MgRu5Al6 in Immm / r²SCAN / 44 component of the elastic stiffness tensor in Voigt notation: 129 GPa / 55 component of the elastic stiffness tensor in Voigt notation: 108 GPa / 66 component of the elastic stiffness tensor in Voigt notation: 111 GPa
beta-FeO₄S / r2SCAN+U / gravimetric heat capacity at constant volume (298 K): 0.644 J/g·K
orthorhombic Mn₂O₅Sr₂ in Pbam, no. 55 / r2SCAN+U / K/μ: 1.50 / longitudinal elastic wave velocity (vl): 6.55 km s⁻¹ / shear sound velocity: 3.89 km s⁻¹ / mean sound speed: 4.31 km s⁻¹ / θ_Debye: 552 K / minimal lattice thermal conductivity (k_min): 1.5 W/mK
trigonal Co₃Ge₂Mn in P3̄m1, no. 164 / r²SCAN / Wulff-shape surface energy Σγ_hkl A_hkl/ΣA_hkl: 1.636 J/m^2 / area fraction of the dominant facet family in the Wulff shape: 39 % / equilibrium morphology flatness: 1.14 / elongation of the crystal's equilibrium form: 1 / degree of sphericity of the equilibrium crystal habit: 0.93 / formation energy E_f of 5 nm NPs: -0.032 eV atom⁻¹
monoclinic Bi₃La₆SeTe₂ in C2/m, no. 12 / r2SCAN+rVV10 / 11 component of the elastic stiffness tensor in Voigt notation: 137 GPa / 12 component of the elastic stiffness tensor in Voigt notation: 17.1 GPa / 13 component of the elastic stiffness tensor in Voigt notation: 21.1 GPa / 22 component of the elastic stiffness tensor in Voigt notation: 99.4 GPa / 23 component of the elastic stiffness tensor in Voigt notation: 59.8 GPa / 33 component of the elastic stiffness tensor in Voigt notation: 94.0 GPa
tetragonal CoNi₄Sc₅ in P4/mmm, no. 123 / r²SCAN / heat of formation: -0.43 eV atom⁻¹
MgAl₂O₄(111)/SnNb₂O₆(100) / r2SCAN+rVV10 / ideal work of separation: 2.57 J/m^2 / closest atomic contact across the interface: 1.72 angstrom / interfacial dipole energy: -2.30 eV
trigonal BiO₆SbSn in P3̄1c, no. 163, point defect V(O) / r2SCAN with HSE06 band edges (remark: further charges may be stable) / zero-phonon energy for electron capture at a centre of charge +2: 1.74 eV / relaxation energy for electron capture in charge state +2: 1.27 eV / ⟨ħω⟩ (e⁻ capture, initial q = +2): 39 meV / lower bound on the Huang–Rhys factor S for electron capture in charge state +2: 32.7 / classical barrier for nonradiative electron capture in the +2 charge state: 0.04 eV
monoclinic LaNi₈Si₃ in C2/c, no. 15 / r²SCAN / bulk resistivity times mean free path along the axis where the product is largest: 26.2 ×10⁻¹⁶ Ω m²
NbPd₃(001)/Co₂FeAl(100) / r2SCAN+rVV10 / ideal work of separation: 6.08 J/m^2 / closest atomic contact across the interface: 2.58 angstrom / CPD: 0.567 eV
a-Ge₀.₅₂Ti₀.₃Hf₀.₁₈O₂ / r2SCAN with HSE06's shift (remark: a learned potential made the glass) / theoretical Tauc gap energy ET: 4.42 eV / index of refraction at 633 nm: 1.929
monoclinic HKS in P2₁/m, no. 11 / r²SCAN / conduction-band density-of-states effective mass: 0.43 m0 / conduction-band effective DOS at room temperature: 7.1e+18 cm⁻³ / energy difference between the first and second conduction bands: 0.42 eV / hole mass: 2.0 m0 / hole DOS effective mass: 2.4 m0 / valence band effective density of states Nv at room temperature: 9.4e+19 cm⁻³
Cs2Zn3S4 in Ibam / r2SCAN+rVV10 / E_above_hull: 0.0 meV per atom / cohesion energy: 3.29 eV atom⁻¹ / crystal density: 4.34 g/cc; vs experimental value: density = 4.22 g/cm³ (Cs2Mn3S4 type, directly measured density)
tetragonal Al₂BiSe₄ in P4/nnc, no. 126 / r2SCAN and r2SCAN+rVV10 / ε∞: 7.02 / ionic dielectric constant: 7.35 / optical refractive index: 2.65 / n_max − n_min: 0.181 / R (below Eg): 0.204 / electronic polarizability: 30.1 Å³ per formula unit
monoclinic Na₂O₇P₂Pd in C2/c, no. 15, point defect V(Pd), under the most favorable growth conditions for the defect / r2SCAN with HSE06 band edges (remark: further charges may be stable) / formation energy for EF in the middle of the band gap: 2.13 eV
orthorhombic InNbP₄Rb₄ in I222, no. 23, temperature: 900, bands: hse06, carriers: holes, doping: 19 / r2SCAN's bands fitted to HSE06's (with spin-orbit coupling) / bandgap of the input band structure (HSE06 with SOC): 1.63 eV
tetragonal O₂Ti in I4₁/amd, no. 141 / GLLB-SC (remark: doubtful) / hole effective mass (harmonic mean over directions): 1.660 m0; vs experimental value: O2Ti (anatase, I41/amd): hole mass = 0.8 m_e
monoclinic La₂N₇P₃ in C2/c, no. 15, for T = 600 K / r²SCAN / wavenumber below which vibrational modes carry 50% of the heat current: 76 cm-1 / wavenumber below which vibrational modes carry 90% of the heat current: 468 cm-1
monoclinic RuSi₃Y₃ in C2/m, no. 12, Ru–Si antisite pair, charge: 0 / r²SCAN / formation energy of a close antisite pair: 2.48 eV
Sr2GeO4 in P21/c / r2SCAN with HSE06 band edges / p-type Fermi-level pinning energy relative to the valence band maximum: 1.19 eV / n-type pinning energy below the conduction band minimum: 0.79 eV
monoclinic ordered Rb₁.₅Na₀.₅CeS₃ in C2/m, no. 12 / r²SCAN / band gap Eg neglecting spin-orbit coupling (r2SCAN): 1.53 eV
Sr-åkermanite (MgO₇Si₂Sr₂) in P4̄2₁m, no. 113, hole transport / HSE06+SOC / Seebeck coefficient α for a doping density of 1e+18/cm³ at room temperature: 759 μV K⁻¹ / Seebeck coefficient α for a doping density of 1e+19/cm³ at room temperature: 560 μV K⁻¹ / Seebeck coefficient α for a doping density of 1e+20/cm³ at room temperature: 363 μV K⁻¹ / Seebeck coefficient α for a doping density of 1e+21/cm³ at room temperature: 170 μV K⁻¹
C10H21NO3 in P21 / HSE / theoretical min. direct gap: 6.68 eV / theoretical band gap with SOC: 6.64 eV
orthorhombic RhSiV in Pnma, no. 62 / r²SCAN / silicon electric field gradient (Vzz): 2.15 ×10²¹ V/m² / Si-site field-gradient asymmetry parameter: 0.06